r2SCAN run on Nb₆CoSn₂ in #189 finished: mean Bader charge (Nb) = 0.62 e, mean Bader charge (Co) = -1.49 e, mean Bader charge (Sn) = -1.11 e
r2SCAN run on Li4TaO5 in I4/m finished: mean Bader charge (Li) = 0.90 e, mean Bader charge (Ta) = 2.98 e, mean Bader charge (O) = -1.32 e
r2SCAN+U+rVV10 run on TlCdMnBr₅ in #15 finished: mean Bader charge (Tl) = 0.73 e, mean Bader charge (Cd) = 1.10 e, mean Bader charge (Mn) = 1.31 e, mean Bader charge (Br) = -0.63 e
r2SCAN+rVV10 run on Cs₂ScGaSe₄ in #70 finished: mean Bader charge (Cs) = 0.82 e, mean Bader charge (Sc) = 1.70 e, mean Bader charge (Ga) = 0.99 e, mean Bader charge (Se) = -1.08 e
r2SCAN run on Ag₂Zn₅Ga in #107 finished: mean Bader charge (Ag) = -0.29 e, mean Bader charge (Zn) = 0.15 e, mean Bader charge (Ga) = -0.15 e
r2SCAN run on CaMg4Ga2 in P42/mnm finished: mean Bader charge (Ca) = 1.39 e, mean Bader charge (Mg) = 1.20 e, mean Bader charge (Ga) = -3.09 e
r2SCAN run on Y₃ZrFe₈ in #160 finished: mean Bader charge (Y) = 1.41 e, mean Bader charge (Zr) = 1.22 e, mean Bader charge (Fe) = -0.68 e
r2SCAN run on SrMgRhCu in #160 finished: mean Bader charge (Sr) = 1.34 e, mean Bader charge (Mg) = 1.43 e, mean Bader charge (Rh) = -1.90 e, mean Bader charge (Cu) = -0.86 e
r2SCAN run on CrMnP in P-62m finished: mean Bader charge (Cr) = 0.88 e, mean Bader charge (Mn) = 0.57 e, mean Bader charge (P) = -1.45 e
r2SCAN run on Ni₂Rh₂AsP in #99 finished: mean Bader charge (Ni) = 0.14 e, mean Bader charge (Rh) = -0.01 e, mean Bader charge (As) = -0.08 e, mean Bader charge (P) = -0.18 e
r2SCAN run on CaCu₂ZnGa in #44 finished: mean Bader charge (Ca) = 1.42 e, mean Bader charge (Cu) = -0.45 e, mean Bader charge (Zn) = -0.16 e, mean Bader charge (Ga) = -0.36 e
r2SCAN run on Na₃HfF₈ in #63 finished: mean Bader charge (Na) = 0.92 e, mean Bader charge (Hf) = 2.91 e, mean Bader charge (F) = -0.71 e
r2SCAN run on Y3Al in P63/mmc finished: mean Bader charge (Y) = 0.86 e, mean Bader charge (Al) = -2.32 e
r2SCAN run on SrPd₃S₄ in #223 finished: mean Bader charge (Sr) = 1.50 e, mean Bader charge (Pd) = 0.37 e, mean Bader charge (S) = -0.65 e
r2SCAN run on CoPt₁₂Ga₃ in #123 finished: mean Bader charge (Co) = 0.82 e, mean Bader charge (Pt) = -0.32 e, mean Bader charge (Ga) = 0.99 e
r2SCAN+rVV10 run on C15H10ClNO in P-1 finished: mean Bader charge (C) = 0.05 e, mean Bader charge (H) = 0.08 e, mean Bader charge (O) = -0.79 e, mean Bader charge (N) = -0.58 e, mean Bader charge (Cl) = -0.26 e
r2SCAN run on La2WC2 in P42/mnm finished: mean Bader charge (La) = 1.24 e, mean Bader charge (W) = 0.95 e, mean Bader charge (C) = -1.71 e
r2SCAN run on Cu₈O₈(NO₃) in #42 finished: mean Bader charge (Cu) = 1.16 e, mean Bader charge (N) = 0.88 e, mean Bader charge (O) = -0.92 e
r2SCAN+U run on MgFe₂PdO₆ in #146 finished: mean Bader charge (Mg) = 1.76 e, mean Bader charge (Fe) = 1.92 e, mean Bader charge (Pd) = 1.48 e, mean Bader charge (O) = -1.18 e
r2SCAN run on CuNi₃S₈ in #148 finished: mean Bader charge (Cu) = 0.67 e, mean Bader charge (Ni) = 0.80 e, mean Bader charge (S) = -0.38 e
r2SCAN run on Sr₃Cu₄Sn₄ in #217 finished: mean Bader charge (Sr) = 1.33 e, mean Bader charge (Cu) = -0.28 e, mean Bader charge (Sn) = -0.72 e
r2SCAN run on CeOs₄P₁₂ in #204 finished: mean Bader charge (Ce) = 1.73 e, mean Bader charge (Os) = 0.03 e, mean Bader charge (P) = -0.15 e
r2SCAN+rVV10 run on CsBiCl₁₄ in #1 finished: mean Bader charge (Cs) = 0.90 e, mean Bader charge (Bi) = 1.72 e, mean Bader charge (Cl) = -0.19 e
r2SCAN run on Zr10Ga3Sb3 in P-62m finished: mean Bader charge (Zr) = 1.05 e, mean Bader charge (Ga) = -1.67 e, mean Bader charge (Sb) = -1.82 e